| compound | symmetry | theory | remark | result |
|---|---|---|---|---|
| Sr₂CaF₆ | Immm, #71 | DFT-r2SCAN | - | cell volume V (18 atoms) 274.3 Å³ |
| SrIrPd | Imma, #74 | DFT-PBEsol | - | unit cell volume (12 atoms) 228.2 Å³ |
| Ga3P2As | I-4m2 | vdW-DF2 | - | volume of the conventional unit cell (12 atoms) 285.9 Å³; volume per atom 23.83 Å³ |
| ordered Ta₈Al₀.₅Ga₀.₅ | C2/m, #12 | MACE-MPA-0 (machine-learned potential) | - | cell volume V 644.5 Å³; number of atoms in the cell 36 |
| CsPbBi | C222₁, #20 | DFT-r2SCAN | - | cell volume V 1060 Å³; number of atoms in the cell 24 |
| Ti₆PdSn | P3, #143 | PET-OMat-S (machine-learned potential) | - | cell volume V 410.2 Å³; number of atoms in the cell 24 |
| TlBaO₃ | Imma, #74 | DFT-r2SCAN | - | volume of the conventional unit cell (20 atoms) 315.8 Å³ |
| HfSnS₃Te | P3m1, #156 | vdW-DF-C09 | - | unit cell volume (Z = 1) 145.4 Å³ |
| Sb2Si2O7 | P-1 | DFT-r2SCAN | - | unit-cell volume 156.1 Å³; number of atoms in the cell 11; volume per atom 14.19 Å³ |
| Ru₄RhPt | P6̄m2, #187 | optPBE-vdW | - | cell volume 85.79 Å³; number of atoms in the cell 6 |
| CoPtGe₈ | C222, #21 | DFT-PBEsol | - | volume of the unit cell (Z = 2) 331.6 Å³ |
| Pt₅Pd₃Si₈ | Pm, #6 | PET-OMAD-S (machine-learned potential) | - | cell volume V (16 atoms) 236.0 Å³; volume per atom 14.75 Å³ |
| La₄Ge₄O₅N₆ | P2₁3, #198 | DFT-PBEsol | - | cell volume (76 atoms) 1155 Å³ |
| Ti₂SnN | R3̄m, #166 | PET-OMAD-S (machine-learned potential) | - | cell volume (hexagonal axes, 12 atoms) 169.8 Å³; volume per atom 14.15 Å³ |
| anatase titanium(IV) oxide | - | r²SCAN+D3 | - | unit cell volume (Z = 4) 135.7 Å³; volume per atom 11.31 Å³ |
| MnP-type nickel monosilicide | Pnma, #62 | GFN1-xTB (tight binding) | doubtful: it relaxed to a cell whose proportions differ from the given one's by over 8% | cell volume V (Z = 4) 111.4 Å³ |
| Sr₂BiNbO₆ | P4/mmm, #123 | SevenNet-0 (machine-learned potential) | - | unit cell volume 156.0 Å³; number of formula units Z 1 |
| W₁₂TaMo | P1̄, #2 | EAM (force field) | - | unit-cell volume (Z = 1) 223.7 Å³ |
| Pb₂CmSbO₆ | C2/c, #15 | DFT-r2SCAN | - | conventional cell volume (40 atoms) 601.2 Å³; volume per atom 15.03 Å³ |
| PdNi₇Ge₄ | P3̄m1, #164 | r²SCAN+rVV10 | - | volume of the conventional unit cell 141.9 Å³; number of atoms in the cell 12; volume per atom 11.83 Å³ |
| Cs₂CdGe₃S₈ | P2₁2₁2₁, #19 | LAK | - | unit cell volume (56 atoms) 1679 Å³ |
| Cu₂SnS₂Te | Imm2, #44 | DFT-HSE06 | - | cell volume (Z = 2) 276.0 Å³ |
| Pb₂BiTaO₆ | I4/m, #87 | DFT (LDA) | - | volume of the unit cell 288.2 Å³; number of atoms in the cell 20; volume per atom 14.41 Å³ |
| Pt₃RhO₅ | P1, #1 | DFT-r2SCAN | - | cell volume (18 atoms) 223.4 Å³ |
| TiGeSiO₆ | P2, #3 | DFT-r2SCAN | - | volume of the unit cell 149.7 Å³; number of formula units Z 1 |
| MgPd₃ | Pmmn, #59 | EAM (force field) | - | cell volume (8 atoms) 129.7 Å³ |
| ZrMo₅ | P4/mmm, #123 | DFT-PBEsol | - | cell volume V 97.06 Å³; number of atoms in the cell 6; volume per atom 16.18 Å³ |
| HfTaSi₂ | P4/mmm, #123 | OFR2 | - | conventional cell volume (4 atoms) 63.75 Å³ |
| RuPdO₂ | R3̄m, #166 | HISS+SOC | - | unit cell volume (hexagonal axes) 140.1 Å³; number of formula units Z 3; volume per atom 11.67 Å³ |
| Ba2ZrSnO6 | I4/m | DFT-PBEsol | - | unit cell volume (Z = 2) 285.5 Å³ |
| SbAgO₃ | Fd3̄m, #227 | DFT (LDA) | - | conventional cell volume (80 atoms) 1061 Å³ |
| W2B | I4/mcm | DFT-HSE06 | - | unit cell volume 146.2 Å³; number of atoms in the cell 12 |